Ba2 Pd5 Sn4 (Fmmm) by r2SCAN meta-GGA -> energy above hull 51 meV/atom, cohesive energy 4.09 eV/atom, states at Fermi level 0.59 per eV per atom, unenhanced Sommerfeld coefficient 15.4 mJ/(mol K²), density 7.87 g/cm³, formation energy with spin-orbit coupling -0.669 eV/atom
CaFeP (P4/nmm) by r2SCAN+rVV10 -> energy above hull 94 meV/atom, cohesive energy 4.35 eV/atom, states at Fermi level 0.11 per eV per atom, unenhanced Sommerfeld coefficient 0.81 mJ/(mol K²), density 3.99 g/cm³
Cu1 Pb1 Y1 (P6_3mc) by r2SCAN meta-GGA -> energy above hull 21 meV/atom, cohesive energy 4.12 eV/atom, states at Fermi level 0.12 per eV per atom, unenhanced Sommerfeld coefficient 0.87 mJ/(mol K²), density 8.89 g/cm³, formation energy with spin-orbit coupling -0.519 eV/atom
VCrPd (P4/nmm) by r2SCAN meta-GGA -> energy above hull 66 meV/atom, cohesive energy 4.19 eV/atom, states at Fermi level 0.50 per eV per atom, unenhanced Sommerfeld coefficient 3.57 mJ/(mol K²), density 8.33 g/cm³
Ge1 Rh1 Se4 (C2/m) by r2SCAN+rVV10 -> energy above hull 42 meV/atom, cohesive energy 3.82 eV/atom, states at Fermi level 0.44 per eV per atom, unenhanced Sommerfeld coefficient 6.30 mJ/(mol K²), density 6.62 g/cm³
Ag6 Ca1 Y2 (P6/mmm) by r2SCAN meta-GGA -> energy above hull 56 meV/atom, cohesive energy 3.31 eV/atom, states at Fermi level 0.59 per eV per atom, unenhanced Sommerfeld coefficient 12.51 mJ/(mol K²), density 7.13 g/cm³
Ga1 Mg1 Ni1 Sc1 (F-43m) by r2SCAN meta-GGA -> energy above hull 126 meV/atom, cohesive energy 3.69 eV/atom, states at Fermi level 0.58 per eV per atom, unenhanced Sommerfeld coefficient 5.48 mJ/(mol K²), density 5.06 g/cm³
B2 Ba1 Ir2 (I4/mmm) by r2SCAN meta-GGA -> energy above hull 0.0 meV/atom, cohesive energy 6.34 eV/atom, states at Fermi level 0.23 per eV per atom, unenhanced Sommerfeld coefficient 2.70 mJ/(mol K²), density 10.16 g/cm³, formation energy with spin-orbit coupling -0.590 eV/atom
Al2 Cu1 Pd3 (P4/mmm) by r2SCAN meta-GGA -> energy above hull 30 meV/atom, cohesive energy 4.60 eV/atom, states at Fermi level 0.35 per eV per atom, unenhanced Sommerfeld coefficient 4.92 mJ/(mol K²), density 8.75 g/cm³
NbPtGa (P-6m2) by r2SCAN meta-GGA -> energy above hull 87 meV/atom, cohesive energy 5.62 eV/atom, states at Fermi level 0.55 per eV per atom, unenhanced Sommerfeld coefficient 3.87 mJ/(mol K²), density 12.58 g/cm³, formation energy with spin-orbit coupling -0.632 eV/atom
C4 Si1 V16 (C2/m) by r2SCAN meta-GGA -> energy above hull 36 meV/atom, cohesive energy 5.62 eV/atom, states at Fermi level 0.66 per eV per atom, unenhanced Sommerfeld coefficient 32.6 mJ/(mol K²), density 6.14 g/cm³
Pb1 Pu1 Se4 Tl2 (P2/m) by r2SCAN+rVV10 -> energy above hull 14 meV/atom, cohesive energy 3.74 eV/atom, states at Fermi level 0.16 per eV per atom, unenhanced Sommerfeld coefficient 3.04 mJ/(mol K²), density 8.21 g/cm³
Al2 Cu6 Zn1 (C2/c) by r2SCAN meta-GGA -> energy above hull 52 meV/atom, cohesive energy 3.70 eV/atom, states at Fermi level 0.22 per eV per atom, unenhanced Sommerfeld coefficient 4.68 mJ/(mol K²), density 7.48 g/cm³
F1 Np2 O4 (C2/m) by r2SCAN+U -> energy above hull 89 meV/atom, states at Fermi level 0.14 per eV per atom, unenhanced Sommerfeld coefficient 2.38 mJ/(mol K²), density 9.72 g/cm³, states at Fermi level with spin-orbit coupling 0.16 per eV per atom
Mg1 Sr1 Zn10 (Pmmm) by r2SCAN meta-GGA -> energy above hull 87 meV/atom, cohesive energy 1.65 eV/atom, states at Fermi level 0.27 per eV per atom, unenhanced Sommerfeld coefficient 7.8 mJ/(mol K²), density 6.20 g/cm³
Ca3 Ge2 Si2 (C2/m) by r2SCAN meta-GGA -> energy above hull 40 meV/atom, cohesive energy 3.91 eV/atom, states at Fermi level 0.25 per eV per atom, unenhanced Sommerfeld coefficient 4.06 mJ/(mol K²), density 3.29 g/cm³
Au1 Mg2 Sc1 (Cmcm) by r2SCAN meta-GGA -> energy above hull 40 meV/atom, cohesive energy 3.18 eV/atom, states at Fermi level 0.63 per eV per atom, unenhanced Sommerfeld coefficient 5.92 mJ/(mol K²), density 5.77 g/cm³, formation energy with spin-orbit coupling -0.484 eV/atom
Ag1 Sc2 Ta1 (P4/mmm) by r2SCAN meta-GGA -> energy above hull 114 meV/atom, cohesive energy 4.76 eV/atom, states at Fermi level 0.99 per eV per atom, unenhanced Sommerfeld coefficient 9.32 mJ/(mol K²), density 7.86 g/cm³, formation energy with spin-orbit coupling -0.041 eV/atom
La8P4S3 (C2/m) by r2SCAN+rVV10 -> energy above hull 34 meV/atom, cohesive energy 5.79 eV/atom, states at Fermi level 0.51 per eV per atom, unenhanced Sommerfeld coefficient 18.1 mJ/(mol K²), density 5.25 g/cm³
Ir2 Ta5 Ti1 (P-4m2) by r2SCAN meta-GGA -> energy above hull 0.0 meV/atom, cohesive energy 7.91 eV/atom, states at Fermi level 0.51 per eV per atom, unenhanced Sommerfeld coefficient 9.60 mJ/(mol K²), density 16.6 g/cm³, formation energy with spin-orbit coupling -0.590 eV/atom
In1 La1 Sn2 (P4/mmm) by r2SCAN meta-GGA -> energy above hull 0.0 meV/atom, cohesive energy 3.81 eV/atom, states at Fermi level 0.46 per eV per atom, unenhanced Sommerfeld coefficient 4.32 mJ/(mol K²), density 7.43 g/cm³, formation energy with spin-orbit coupling -0.596 eV/atom
Ni2PtCu2Zn2 (C2/m) by r2SCAN meta-GGA -> energy above hull 88 meV/atom, cohesive energy 3.85 eV/atom, states at Fermi level 0.57 per eV per atom, unenhanced Sommerfeld coefficient 9.38 mJ/(mol K²), density 11.06 g/cm³, formation energy with spin-orbit coupling -0.172 eV/atom
ScPdPtZn (I-4m2) by r2SCAN meta-GGA -> energy above hull 14 meV/atom, cohesive energy 4.76 eV/atom, states at Fermi level 0.32 per eV per atom, unenhanced Sommerfeld coefficient 3.04 mJ/(mol K²), density 10.95 g/cm³, formation energy with spin-orbit coupling -0.928 eV/atom
Bi1 S2 Y4 (Cmcm) by r2SCAN+rVV10 -> energy above hull 4 meV/atom, cohesive energy 5.38 eV/atom, states at Fermi level 0.31 per eV per atom, unenhanced Sommerfeld coefficient 5.11 mJ/(mol K²), density 5.97 g/cm³, formation energy with spin-orbit coupling -1.649 eV/atom
P5 Zr6 (C2/m) by r2SCAN meta-GGA -> energy above hull 63 meV/atom, cohesive energy 6.06 eV/atom, states at Fermi level 0.48 per eV per atom, unenhanced Sommerfeld coefficient 12.5 mJ/(mol K²), density 5.38 g/cm³
Al1 Cu2 Sr1 (P6_3/mmc) by r2SCAN meta-GGA -> energy above hull 0.0 meV/atom, cohesive energy 3.55 eV/atom, states at Fermi level 0.42 per eV per atom, unenhanced Sommerfeld coefficient 3.96 mJ/(mol K²), density 4.74 g/cm³
Ag2 Mg4 Ni1 (R-3m) by r2SCAN meta-GGA -> energy above hull 83 meV/atom, cohesive energy 2.55 eV/atom, states at Fermi level 0.38 per eV per atom, unenhanced Sommerfeld coefficient 6.30 mJ/(mol K²), density 4.76 g/cm³
Cu1 Pd5 Ti6 (Immm) by r2SCAN meta-GGA -> energy above hull 47 meV/atom, cohesive energy 4.84 eV/atom, states at Fermi level 0.80 per eV per atom, unenhanced Sommerfeld coefficient 22.8 mJ/(mol K²), density 8.02 g/cm³
Hf1 Rh2 Zr6 (C2/m) by r2SCAN meta-GGA -> energy above hull 41 meV/atom, cohesive energy 6.08 eV/atom, states at Fermi level 0.88 per eV per atom, unenhanced Sommerfeld coefficient 18.72 mJ/(mol K²), density 8.45 g/cm³, formation energy with spin-orbit coupling -0.374 eV/atom
Ca12 Sr3 Y1 (P4/mmm) by r2SCAN meta-GGA -> energy above hull 40 meV/atom, cohesive energy 2.12 eV/atom, states at Fermi level 1.04 per eV per atom, unenhanced Sommerfeld coefficient 39.4 mJ/(mol K²), density 1.93 g/cm³
Rb2 Te4 U1 (I4/mmm) by r2SCAN+rVV10 -> energy above hull 156 meV/atom, cohesive energy 3.43 eV/atom, states at Fermi level 0.24 per eV per atom, unenhanced Sommerfeld coefficient 3.99 mJ/(mol K²), density 4.93 g/cm³, formation energy with spin-orbit coupling -0.933 eV/atom
Au4 Ga2 Sc3 Zn2 (P-3m1) by r2SCAN meta-GGA -> energy above hull 59 meV/atom, cohesive energy 3.76 eV/atom, states at Fermi level 0.43 per eV per atom, unenhanced Sommerfeld coefficient 11.2 mJ/(mol K²), density 9.64 g/cm³, formation energy with spin-orbit coupling -0.656 eV/atom